Simulation summary

Compound  Space group  Case  Theory  Remark  Result
Fe1 Mn2 V8  C2/m  -  r²SCAN  -  states at the Fermi level per eV per atom of its element (V 3d) 0.48; states at the Fermi level per eV per atom of its element (Mn 3d) 0.31; states at the Fermi level per eV per atom of its element (Fe 3d) 0.30
Al2 Hf6 Pt1  P-62m  -  vdW-DF-cx  -  volume 19.9 Å³ per atom
Ge1 S4 Se4 V4  F-43m  -  r²SCAN  has imaginary modes; without LO-TO splitting  top optical phonon 311 cm⁻¹
Ag1 Cd2 In1 Se4  I-42m  -  r²SCAN+rVV10  -  energy above hull 1 meV/atom; cohesive energy 3.02 eV/atom; density 5.66 g/cm³
Ca1 Cu1 Sr1  Immm  -  r²SCAN  -  field gradient Vzz (Sr) -2.37 ×10²¹ V/m²; field gradient's asymmetry (Sr) 0.44; quadrupole coupling size (Sr) 17.5 MHz; highest NQR line (Sr) 2.86 MHz; field gradient Vzz (Ca) 1.12 ×10²¹ V/m²; field gradient's asymmetry (Ca) 0.37
La3Pd2In9  Immm  -  r²SCAN  -  electrons per atom (filled shells, In 5s) 1.0; band centre from the Fermi level (filled shells, In 5s) -6.04 eV; electrons per atom (filled shells, In 5p) 2.1; band centre from the Fermi level (filled shells, In 5p) -2.91 eV
AgAlSeS  Cc  Se vacancy  HSE06  -  transition level above valence band (+2/0) 0.98 eV; transition level below conduction band (+2/0) 1.70 eV; transition level above valence band (0/-1) 2.22 eV; transition level below conduction band (0/-1) 0.46 eV
As4 S3 Se2  C2/c  -  r²SCAN+rVV10  -  computed smallest direct gap 1.035 eV
In2Ga3P2Bi3  R3m  -  PET-OMAD-S (machine-learned potential)  without LO-TO splitting  top optical phonon 321 cm⁻¹
vacancy-ordered double perovskite Rb2TiBr6  -  -  r²SCAN+SOC  -  undoped Seebeck coefficient (900 K) 566 μV/K
Ge1 Ni2  P63/mmc  (10-10) surface plane, top layer NiGe, then 2 Ni  r²SCAN  -  surface energy 1.76 J/m²
Ag2 Au1 Mg3 Pd6  C2/m  -  EAM (force field)  doubtful: it relaxed to a cell whose proportions differ from the given one's by over 8%  lowest optical phonon at the zone centre (negative if imaginary) 54.57 cm⁻¹
FePd9Sb2  P4/mmm  -  r²SCAN  -  mean Bader basin volume (Fe) 11.1 Å³; mean Bader basin volume (Pd) 15.8 Å³; mean Bader basin volume (Sb) 17.0 Å³
CsNH2SO3  P21/c  -  r²SCAN  -  static permittivity 5.5
ScZr3C2S2  P3m1  -  r²SCAN  -  interband ε2 (0.5 eV) 42; interband ε2 (0.75 eV) 18; interband ε2 (1 eV) 19; interband ε2 (1.25 eV) 19; interband ε2 (1.5 eV) 15; interband ε2 (2 eV) 8.8
BaSr5Zn6  Cmmm  -  r²SCAN  -  plasma frequency 4.00 eV; rms Fermi velocity 5.37 ×10⁵ m/s; resistivity times mean free path 18.0 ×10⁻¹⁶ Ω m²; lowest plasma frequency 3.86 eV; highest plasma frequency 4.08 eV; resistivity times mean free path along best axis 17.5 ×10⁻¹⁶ Ω m²